Calculations on Cr<sub>2</sub>GaN MAX phase with r²SCAN+rVV10 yield a unit-cell volume (Z = 2) of 92.00 Å³ and a volume per atom of 11.50 Å³.

With DFT-r2SCAN, we obtain for LuZr<sub>3</sub>N<sub>4</sub> (No. 221) a unit cell volume (8 atoms) of 98.16 Å³.

Calculations on CsRbCu2F6 (I422) with DFT-PBEsol yield a volume of the conventional unit cell (20 atoms) of 304.5 Å³ and a volume per atom of 15.22 Å³.

Calculations on VMnFeMg (F-43m) with PET-OMat-S (machine-learned potential) yield a unit cell volume (16 atoms) of 211.5 Å³.

With r²SCAN+rVV10, we obtain for Sr<sub>3</sub>In<sub>8</sub>Sn<sub>3</sub> (No. 71) a cell volume V (28 atoms) of 795.8 Å³.

Calculations on cubic BaTiO<sub>3</sub> (No. 221) with rev-vdW-DF2 yield a volume of the unit cell (Z = 1) of 65.02 Å³.

With DFT-PBE, we obtain for HfNbCl<sub>6</sub> (No. 225) a unit cell volume of 957.8 Å³ and a number of formula units Z of 4.

Calculations on InCuO (No. 67) with revPBE yield a unit cell volume (Z = 4) of 230.1 Å³.

Calculations on RhIr<sub>7</sub> (No. 225) with DFT-PBEsol yield a unit cell volume of 447.2 Å³, a number of formula units Z of 4 and a volume per atom of 13.98 Å³.

With PET-OMAD-S (machine-learned potential), we obtain for HgZn2S2Te (P3m1) a cell volume V (6 atoms) of 144.4 Å³.

Calculations on WSeS (No. 187) with GFN1-xTB (tight binding) yield a unit cell volume (12 atoms) of 214.9 Å³.

With DFT-PBEsol, we obtain for CdRhNiIn (No. 216) a unit cell volume of 246.8 Å³, a number of formula units Z of 4 and a volume per atom of 15.43 Å³.

Calculations on Ti<sub>2</sub>Te<sub>2</sub>P (No. 166) with r²SCAN+D3(BJ) yield a unit cell volume (hexagonal axes) of 327.4 Å³ and a number of formula units Z of 3.

With PET-OMAD-S (machine-learned potential), we obtain for Al<sub>2</sub>GaNP<sub>2</sub> (No. 156) a volume of the unit cell (6 atoms) of 102.9 Å³.

Calculations on Cu<sub>2</sub>Be<sub>2</sub>O<sub>5</sub> (No. 17) with DFT-r2SCAN yield a unit cell volume (Z = 8) of 665.3 Å³ and a volume per atom of 9.240 Å³.

With DFT-r2SCAN, we obtain for Li<sub>2</sub>IrGa (No. 216) a cell volume of 209.4 Å³ and a number of atoms in the cell of 16.

Calculations on MgCrSi (No. 129) with DFT-r2SCAN yield a unit-cell volume of 99.78 Å³, a number of atoms in the cell of 6 and a volume per atom of 16.63 Å³.

Calculations on Pb<sub>2</sub>Fe(CN)<sub>6</sub> (No. 147) with r²SCAN+rVV10 yield a cell volume of 231.4 Å³, a number of atoms in the cell of 15 and a volume per atom of 15.43 Å³.

Calculations on Sr<sub>3</sub>CrSb<sub>2</sub>O<sub>9</sub> (No. 164) with r²SCAN+U yield a cell volume V of 195.0 Å³ and a number of formula units Z of 1.

Calculations on Ba<sub>7</sub>Cl<sub>2</sub>F<sub>12</sub> (No. 174) with DFT-r2SCAN yield a cell volume V (21 atoms) of 408.4 Å³.

With PET-MAD-S 1.6 (machine-learned potential), we obtain for Sc<sub>2</sub>ZnPd (No. 225) a unit cell volume (Z = 4) of 289.1 Å³.

With r²SCAN+rVV10, we obtain for Ag<sub>2</sub>Sc<sub>3</sub>AsTe<sub>4</sub> (No. 166) a conventional cell volume (hexagonal axes) of 798.0 Å³ and a number of atoms in the cell of 30.

With r²SCAN+rVV10, we obtain for GaSb a unit cell volume (8 atoms) of 228.0 Å³ and a volume per atom of 28.50 Å³.

Calculations on In2WO4 (P-3m1) with DFT-r2SCAN yield a cell volume (14 atoms) of 270.3 Å³.